We ran r²SCAN shifted to the HSE06 gap on LaBO3 [R3m] and found that its refractive index perpendicular to the c axis at 589 nm is 1.91 and its refractive index at 589 nm for light polarized along c is 1.82. When LaBO3 (Pnma) is measured, the refractive index is 1.882 (at 589 nm, greatest principal value) and the refractive index is 1.8 (at 589 nm, least principal value).
We ran r²SCAN shifted to the HSE06 gap on Zn3ScP3 [P6_3/mmc, hexagonal] and found that its refractive index perpendicular to the c axis at 589 nm is 4.23 and its refractive index at 589 nm for light polarized along c is 4.76.
When Mn3K2O7 [P-1, triclinic] is calculated with r²SCAN+U shifted to the HSE06 gap, the n (λ = 589 nm, E at 28° to a) is 2.01, the refractive index n for 589 nm light polarised at 5° to the c axis is 2.29 and the RI at 589 nm (vibration direction 64° from b) is 2.30.
When RhAg3F6 [Fmmm, orthorhombic] is calculated with r²SCAN shifted to the HSE06 gap, the RI at 589 nm (along a) is 1.81, the real part of the refractive index for E ∥ b at 589 nm is 1.97 and the refractive index at 589 nm for light polarized along c is 1.80.
We ran r²SCAN shifted to the HSE06 gap on U3ZnNa4N8 [R-3m, rhombohedral] and found that its refractive index perpendicular to the c axis at 589 nm is 2.95 and its refractive index at 589 nm for light polarized along c is 2.29.
When YbCaH2Cl2 [P4mm, tetragonal] is calculated with r²SCAN shifted to the HSE06 gap, the refractive index perpendicular to the c axis at 589 nm is 2.06 and the refractive index at 589 nm for light polarized along c is 2.00.
When C12H8Br2GeN2 [C2/c, monoclinic] is calculated with r²SCAN+rVV10 shifted to the HSE06 gap, the n (λ = 589 nm, E at 28° to a) is 2.05, the real part of the refractive index for E ∥ b at 589 nm is 2.17 and the refractive index n for 589 nm light polarised at 28° to the c axis is 2.41.
We ran r²SCAN+U shifted to the HSE06 gap on FeLa3SrLiO8 [Amm2, orthorhombic] and found that its RI at 589 nm (along a) is 2.24, its real part of the refractive index for E ∥ b at 589 nm is 2.23 and its refractive index at 589 nm for light polarized along c is 2.17.
We ran r²SCAN+U shifted to the HSE06 gap on V4O5F7 [P1, triclinic] and found that its refractive index n for 589 nm light polarised at 42° to the c axis is 1.97, its n (λ = 589 nm, E at 38° to a) is 2.09 and its RI at 589 nm (vibration direction 39° from b) is 2.43.
We ran r²SCAN shifted to the HSE06 gap on PdLiNaSe2 [Cmc2_1, orthorhombic] and found that its RI at 589 nm (along a) is 4.80, its real part of the refractive index for E ∥ b at 589 nm is 3.29 and its refractive index at 589 nm for light polarized along c is 3.50.
When Ce(SO4)(OH) [P21/c] is calculated with r²SCAN+U shifted to the HSE06 gap, the refractive index n for 589 nm light polarised at 24° to the c axis is 1.69, the n (λ = 589 nm, E at 45° to a) is 1.70 and the real part of the refractive index for E ∥ b at 589 nm is 1.70.
When AgPdO5P [P-1, triclinic] is calculated with r²SCAN shifted to the HSE06 gap, the n (λ = 589 nm, E at 39° to a) is 2.12, the n (λ = 589 nm, E at 53° to a) is 2.89 and the refractive index n for 589 nm light polarised at 36° to the c axis is 3.76.
When Na3MgCO7P [P2_1/m, monoclinic] is calculated with r²SCAN shifted to the HSE06 gap, the real part of the refractive index for E ∥ b at 589 nm is 1.50, the refractive index (589 nm, nearly ⊥ bc plane) is 1.57 and the refractive index n for 589 nm light polarised at 8° to the c axis is 1.57. In the lab, it shows a refractive index of 1.546 (bradleyite, single crystal, at 589 nm).
When AlBiAg2S4 [Pmn2_1, orthorhombic] is calculated with r²SCAN shifted to the HSE06 gap+SOC, the RI at 589 nm (along a) is 3.95, the real part of the refractive index for E ∥ b at 589 nm is 2.87 and the refractive index at 589 nm for light polarized along c is 3.19.
When CrLi8S6 [P6_3cm, hexagonal] is calculated with r²SCAN shifted to the HSE06 gap, the refractive index perpendicular to the c axis at 589 nm is 2.36 and the refractive index at 589 nm for light polarized along c is 2.24.
We ran r²SCAN+rVV10 shifted to the HSE06 gap on C14H4S12 [P-1, triclinic] and found that its n (λ = 589 nm, E at 52° to a) is 1.87, its RI at 589 nm (vibration direction 28° from b) is 2.55 and its refractive index n for 589 nm light polarised at 35° to the c axis is 2.64.